hexagonal YCdIn (P63mc); r²SCAN; width of the hyperbolic frequency range: 0.00 eV; mean imaginary part of the interband dielectric function from 800 to 2500 nm: 22
tetragonal PdPtBi4 (P4/mmm); r2SCAN+rVV10; width of the hyperbolic frequency range: 0.00 eV; mean imaginary part of the interband dielectric function from 800 to 2500 nm: 47
SrAu6Bi2 (Immm); r²SCAN; width of the hyperbolic frequency range: 0.00 eV; mean imaginary part of the interband dielectric function from 800 to 2500 nm: 35
monoclinic La2Cu7In3 (P2/m); r²SCAN; width of the hyperbolic frequency range: 0.00 eV; mean imaginary part of the interband dielectric function from 800 to 2500 nm: 40
Mg2ZrCu9 (R-3m); r²SCAN; width of the hyperbolic frequency range: 0.00 eV; mean imaginary part of the interband dielectric function from 800 to 2500 nm: 58
Ca2RhB (R3m); r2SCAN+rVV10; width of the hyperbolic frequency range: 0.17 eV; mean imaginary part of the interband dielectric function from 800 to 2500 nm: 14
tetragonal Ca2Rh3ZnGe4 (P-4m2); r²SCAN; width of the hyperbolic frequency range: 0.00 eV; mean imaginary part of the interband dielectric function from 800 to 2500 nm: 41
orthorhombic AgZn14Al (Amm2); r²SCAN; width of the hyperbolic frequency range: 0.00 eV; mean imaginary part of the interband dielectric function from 800 to 2500 nm: 31
Y3Cu2Ag4 (C2/m); r²SCAN; width of the hyperbolic frequency range: 0.00 eV; mean imaginary part of the interband dielectric function from 800 to 2500 nm: 43
BaPdAgSn2 (P4/nmm); r²SCAN; width of the hyperbolic frequency range: 0.00 eV; mean imaginary part of the interband dielectric function from 800 to 2500 nm: 28
tetragonal TiPd6Ag (P4/mmm); r²SCAN; width of the hyperbolic frequency range: 0.00 eV; mean imaginary part of the interband dielectric function from 800 to 2500 nm: 29
ScZrRh (Cmcm); r²SCAN; width of the hyperbolic frequency range: 0.00 eV; mean imaginary part of the interband dielectric function from 800 to 2500 nm: 44
Mg8AgIn2 (P4/mmm); r²SCAN; width of the hyperbolic frequency range: 0.00 eV; mean imaginary part of the interband dielectric function from 800 to 2500 nm: 59
hexagonal YScPt4In2 (P-6m2); r²SCAN; width of the hyperbolic frequency range: 0.00 eV; mean imaginary part of the interband dielectric function from 800 to 2500 nm: 33
tetragonal YNbGa (P4/nmm); r²SCAN; width of the hyperbolic frequency range: 0.07 eV; mean imaginary part of the interband dielectric function from 800 to 2500 nm: 28
SrPd4P2 (P42/mnm); r²SCAN; width of the hyperbolic frequency range: 0.00 eV; mean imaginary part of the interband dielectric function from 800 to 2500 nm: 40